According to DFT (r2SCAN), intermetallic Mg3Pt2In (space group Fd-3m) has an imaginary part of the interband dielectric function at 3 eV of 12 and an imaginary part of the interband dielectric function at 5 eV of 4.1.
At the r²SCAN+rVV10 level, stannite Ag2ZnSnTe4 shows an imaginary part of the interband dielectric function at 0.5 eV of 3.2, an imaginary part of the interband dielectric function at 0.75 eV of 4.1, an imaginary part of the interband dielectric function at 1 eV of 6.4, an imaginary part of the interband dielectric function at 1.25 eV of 4.6, an imaginary part of the interband dielectric function at 1.5 eV of 5.1 and an imaginary part of the interband dielectric function at 2 eV of 4.0.
At the DFT (r2SCAN) level, intermetallic YScNi2 (space group Fm-3m) shows an imaginary part of the interband dielectric function at 0.5 eV of 3.8, an imaginary part of the interband dielectric function at 0.75 eV of 12, an imaginary part of the interband dielectric function at 1 eV of 16, an imaginary part of the interband dielectric function at 1.25 eV of 15, an imaginary part of the interband dielectric function at 1.5 eV of 10 and an imaginary part of the interband dielectric function at 2 eV of 8.7.
According to DFT (r2SCAN), titanium niobium gallium nitride (TiNb3Ga2N2) (space group P3m1) has an imaginary part of the interband dielectric function at 3 eV of 16 and an imaginary part of the interband dielectric function at 5 eV of 9.9.
According to DFT (r2SCAN), tantalum rhodium antimonide (Ta6RhSb) (space group Pm-3) has an imaginary part of the interband dielectric function at 3 eV of 18 and an imaginary part of the interband dielectric function at 5 eV of 13.
At the DFT (r2SCAN) level, intermetallic Sc2IrCuGa4 (space group Amm2) shows an imaginary part of the interband dielectric function at 3 eV of 16 and an imaginary part of the interband dielectric function at 5 eV of 9.6.
At the DFT (r2SCAN) level, intermetallic Au8In3 (space group C2/m) shows an imaginary part of the interband dielectric function at 0.5 eV of 82, an imaginary part of the interband dielectric function at 0.75 eV of 37, an imaginary part of the interband dielectric function at 1 eV of 35, an imaginary part of the interband dielectric function at 1.25 eV of 32, an imaginary part of the interband dielectric function at 1.5 eV of 23 and an imaginary part of the interband dielectric function at 2 eV of 13.
According to DFT (r2SCAN), barium iron hydride (BaFe2H6) (space group P6/mmm) has an imaginary part of the interband dielectric function at 0.5 eV of 12, an imaginary part of the interband dielectric function at 0.75 eV of 6.9, an imaginary part of the interband dielectric function at 1 eV of 4.0, an imaginary part of the interband dielectric function at 1.25 eV of 5.7, an imaginary part of the interband dielectric function at 1.5 eV of 6.5 and an imaginary part of the interband dielectric function at 2 eV of 4.4.
At the DFT (r2SCAN) level, strontium nickel germanide (SrNi5Ge2) (space group Immm) shows an imaginary part of the interband dielectric function at 3 eV of 9.1 and an imaginary part of the interband dielectric function at 5 eV of 5.2.
At the r²SCAN+rVV10 level, PdSe2 (space group R-3m) shows an imaginary part of the interband dielectric function at 0.5 eV of 7.2, an imaginary part of the interband dielectric function at 0.75 eV of 8.7, an imaginary part of the interband dielectric function at 1 eV of 15, an imaginary part of the interband dielectric function at 1.25 eV of 29, an imaginary part of the interband dielectric function at 1.5 eV of 28 and an imaginary part of the interband dielectric function at 2 eV of 26.
At the DFT (r2SCAN) level, intermetallic CoNi2Rh (space group I4/mmm) shows an imaginary part of the interband dielectric function at 3 eV of 16 and an imaginary part of the interband dielectric function at 5 eV of 4.8.
According to DFT (r2SCAN), Ti5Zn2Sn (space group I4/mmm) has an imaginary part of the interband dielectric function at 3 eV of 14 and an imaginary part of the interband dielectric function at 5 eV of 7.6.
According to DFT (r2SCAN), strontium copper rhodium oxide (Sr2CuRhO6) (space group I4/m) has an imaginary part of the interband dielectric function at 3 eV of 4.8 and an imaginary part of the interband dielectric function at 5 eV of 2.1.
According to DFT (r2SCAN), strontium calcium copper germanide (SrCaCu2Ge2) (space group P-3m1) has an imaginary part of the interband dielectric function at 3 eV of 3.6 and an imaginary part of the interband dielectric function at 5 eV of 5.4.
At the DFT (r2SCAN) level, lanthanum platinum aluminum germanide (La2Pt6AlGe) (space group C2/m) shows an imaginary part of the interband dielectric function at 3 eV of 12 and an imaginary part of the interband dielectric function at 5 eV of 6.8.
According to DFT (r2SCAN), A15 Nb3Os has an imaginary part of the interband dielectric function at 3 eV of 20 and an imaginary part of the interband dielectric function at 5 eV of 15.
According to DFT (r2SCAN), intermetallic HfWMn2 (space group Fm-3m) has an imaginary part of the interband dielectric function at 0.5 eV of 44, an imaginary part of the interband dielectric function at 0.75 eV of 37, an imaginary part of the interband dielectric function at 1 eV of 21, an imaginary part of the interband dielectric function at 1.25 eV of 21, an imaginary part of the interband dielectric function at 1.5 eV of 36 and an imaginary part of the interband dielectric function at 2 eV of 41.
According to DFT (r2SCAN), intermetallic Ba2Ag2Al3 (space group C2/m) has an imaginary part of the interband dielectric function at 0.5 eV of 33, an imaginary part of the interband dielectric function at 0.75 eV of 31, an imaginary part of the interband dielectric function at 1 eV of 28, an imaginary part of the interband dielectric function at 1.25 eV of 20, an imaginary part of the interband dielectric function at 1.5 eV of 18 and an imaginary part of the interband dielectric function at 2 eV of 9.7.
At the DFT (r2SCAN) level, TaPd6Au5 (space group Cmmm) shows an imaginary part of the interband dielectric function at 3 eV of 15 and an imaginary part of the interband dielectric function at 5 eV of 5.6.
At the DFT (r2SCAN) level, intermetallic Ti5NbGa4 (space group P4/mmm) shows an imaginary part of the interband dielectric function at 0.5 eV of 47, an imaginary part of the interband dielectric function at 0.75 eV of 47, an imaginary part of the interband dielectric function at 1 eV of 40, an imaginary part of the interband dielectric function at 1.25 eV of 40, an imaginary part of the interband dielectric function at 1.5 eV of 32 and an imaginary part of the interband dielectric function at 2 eV of 23.
According to DFT (r2SCAN), Hf4PdCuP2 (space group Pm) has an imaginary part of the interband dielectric function at 3 eV of 13 and an imaginary part of the interband dielectric function at 5 eV of 10.
According to DFT (r2SCAN), intermetallic IrPt2Sn4 (space group R-3m) has an imaginary part of the interband dielectric function at 3 eV of 16 and an imaginary part of the interband dielectric function at 5 eV of 8.3.
According to DFT (r2SCAN), intermetallic Sc3NiAu2Zn3 (space group P-62m) has an imaginary part of the interband dielectric function at 3 eV of 10 and an imaginary part of the interband dielectric function at 5 eV of 6.3.
According to DFT (r2SCAN), intermetallic Y4NiRh2 (space group R-3m) has an imaginary part of the interband dielectric function at 3 eV of 10 and an imaginary part of the interband dielectric function at 5 eV of 9.5.